Ba2ReH7 (Cm) by WC -> unit cell volume 279.4 Å³, number of formula units Z 2